Simulation summary

compound; symmetry; case; functional; result
Cm₅Ru₂O₁₂; #12; ruthenium-99 Mössbauer spectra; r2SCAN meta-GGA; "Ru isomer shift relative to Ru metal -0.16 mm/s; Ru quadrupole interaction eQV_zz -0.19 mm/s; EFG Vzz (Ru) -2.50 ×10²¹ V/m²; EFG asymmetry parameter η at the Ru site 0.83"
Ru₂ErGe₂; #139; ruthenium-99 Mössbauer spectra; r2SCAN meta-GGA; "Ru isomer shift relative to Ru metal -0.45 mm/s; Ru quadrupole interaction eQV_zz 0.35 mm/s; EFG Vzz (Ru) 4.49 ×10²¹ V/m²; EFG asymmetry parameter η at the Ru site 0.00"
Al₃RuSc; #221; ruthenium-99 Mössbauer spectra; r2SCAN meta-GGA; "Ru isomer shift relative to Ru metal -0.23 mm/s; Ru quadrupole interaction eQV_zz 0.11 mm/s; EFG Vzz (Ru) 1.40 ×10²¹ V/m²; EFG asymmetry parameter η at the Ru site 0.00"
PtRu₂Mg₃Y₂Gd; #38; ruthenium-99 Mössbauer spectra; r2SCAN meta-GGA; "Ru isomer shift relative to Ru metal 0.10 mm/s; Ru quadrupole interaction eQV_zz 0.22 mm/s; EFG Vzz (Ru) 2.87 ×10²¹ V/m²; EFG asymmetry parameter η at the Ru site 0.30"
HfRuRhZn; Pmmm; 99Ru Mössbauer spectrum; r2SCAN meta-GGA; "Ru isomer shift relative to Ru metal -0.36 mm/s; Ru quadrupole interaction eQV_zz -0.57 mm/s; EFG Vzz (Ru) -7.39 ×10²¹ V/m²; EFG asymmetry parameter η at the Ru site 0.12"
RuCd₃Na₃O₈; #166; ruthenium-99 Mössbauer spectra; r2SCAN meta-GGA; "Ru isomer shift relative to Ru metal 0.44 mm/s; Ru quadrupole interaction eQV_zz 0.52 mm/s; EFG Vzz (Ru) 6.73 ×10²¹ V/m²; EFG asymmetry parameter η at the Ru site 0.00"
Y4RuIn2; C2/m; 99Ru Mössbauer spectrum; r2SCAN meta-GGA; "Ru isomer shift relative to Ru metal 0.17 mm/s; Ru quadrupole interaction eQV_zz -0.89 mm/s; EFG Vzz (Ru) -11.5 ×10²¹ V/m²; EFG asymmetry parameter η at the Ru site 0.45"
Au₃RuLa₄; #6; ruthenium-99 Mössbauer spectra; r2SCAN meta-GGA; "Ru isomer shift relative to Ru metal -0.19 mm/s; Ru quadrupole interaction eQV_zz -0.57 mm/s; EFG Vzz (Ru) -7.35 ×10²¹ V/m²; EFG asymmetry parameter η at the Ru site 0.68"
RuMn₃N; #47; ruthenium-99 Mössbauer spectra; r2SCAN meta-GGA; "Ru isomer shift relative to Ru metal -0.10 mm/s; Ru quadrupole interaction eQV_zz 0.30 mm/s; EFG Vzz (Ru) 3.89 ×10²¹ V/m²; EFG asymmetry parameter η at the Ru site 0.77"
CrNi2Ru; Pmmn; 99Ru Mössbauer spectrum; r2SCAN meta-GGA; "Ru isomer shift relative to Ru metal 0.04 mm/s; Ru quadrupole interaction eQV_zz -0.23 mm/s; EFG Vzz (Ru) -2.93 ×10²¹ V/m²; EFG asymmetry parameter η at the Ru site 0.78"
RuMg₂La₃O₉; #14; ruthenium-99 Mössbauer spectra; r2SCAN meta-GGA; "Ru isomer shift relative to Ru metal 0.06 mm/s; Ru quadrupole interaction eQV_zz 0.04 mm/s; EFG Vzz (Ru) 0.45 ×10²¹ V/m²"
PtRu₂N₁₀H₃₀Cl₁₀; #12; ruthenium-99 Mössbauer spectra; r²SCAN+rVV10; "Ru isomer shift relative to Ru metal -0.45 mm/s; Ru quadrupole interaction eQV_zz -1.78 mm/s; EFG Vzz (Ru) -23.0 ×10²¹ V/m²; EFG asymmetry parameter η at the Ru site 0.33"
GaRuSr; #129; ruthenium-99 Mössbauer spectra; r2SCAN meta-GGA; "Ru isomer shift relative to Ru metal -0.55 mm/s; Ru quadrupole interaction eQV_zz 0.67 mm/s; EFG Vzz (Ru) 8.71 ×10²¹ V/m²; EFG asymmetry parameter η at the Ru site 0.00"
RuBa₂F₈; #12; ruthenium-99 Mössbauer spectra; r2SCAN meta-GGA; "Ru isomer shift relative to Ru metal -0.34 mm/s; Ru quadrupole interaction eQV_zz 1.27 mm/s; EFG Vzz (Ru) 16.4 ×10²¹ V/m²; EFG asymmetry parameter η at the Ru site 0.03"
RuMn₂Nb₃; #123; ruthenium-99 Mössbauer spectra; r2SCAN meta-GGA; "Ru isomer shift relative to Ru metal 0.06 mm/s; Ru quadrupole interaction eQV_zz 0.07 mm/s; EFG Vzz (Ru) 0.84 ×10²¹ V/m²; EFG asymmetry parameter η at the Ru site 0.00"
Y2RuSi2; C2/m; 99Ru Mössbauer spectrum; r2SCAN meta-GGA; "Ru isomer shift relative to Ru metal -0.28 mm/s; Ru quadrupole interaction eQV_zz -0.33 mm/s; EFG Vzz (Ru) -4.26 ×10²¹ V/m²; EFG asymmetry parameter η at the Ru site 0.93"
RuCuCsF₆; #15; ruthenium-99 Mössbauer spectra; r2SCAN meta-GGA; "Ru isomer shift relative to Ru metal -0.73 mm/s; Ru quadrupole interaction eQV_zz -1.30 mm/s; EFG Vzz (Ru) -16.8 ×10²¹ V/m²; EFG asymmetry parameter η at the Ru site 0.39"
RuFe₂Ta; #99; ruthenium-99 Mössbauer spectra; r2SCAN meta-GGA; "Ru isomer shift relative to Ru metal -0.07 mm/s; Ru quadrupole interaction eQV_zz -0.21 mm/s; EFG Vzz (Ru) -2.77 ×10²¹ V/m²; EFG asymmetry parameter η at the Ru site 0.00"
Rh₃Ru; #221; ruthenium-99 Mössbauer spectra; r2SCAN meta-GGA; "Ru isomer shift relative to Ru metal -0.10 mm/s; Ru quadrupole interaction eQV_zz 0.00 mm/s"
InRu₂Sc₂; #71; ruthenium-99 Mössbauer spectra; r2SCAN meta-GGA; "Ru isomer shift relative to Ru metal 0.04 mm/s; Ru quadrupole interaction eQV_zz -0.17 mm/s; EFG Vzz (Ru) -2.16 ×10²¹ V/m²; EFG asymmetry parameter η at the Ru site 0.09"
Sn₃Rh₂RuMg₃; #189; ruthenium-99 Mössbauer spectra; r2SCAN meta-GGA; "Ru isomer shift relative to Ru metal -0.53 mm/s; Ru quadrupole interaction eQV_zz 0.72 mm/s; EFG Vzz (Ru) 9.33 ×10²¹ V/m²; EFG asymmetry parameter η at the Ru site 0.00"
RuGa₂BiO₈; #65; ruthenium-99 Mössbauer spectra; r2SCAN meta-GGA; "Ru isomer shift relative to Ru metal 0.08 mm/s; Ru quadrupole interaction eQV_zz -1.50 mm/s; EFG Vzz (Ru) -19.4 ×10²¹ V/m²; EFG asymmetry parameter η at the Ru site 0.69"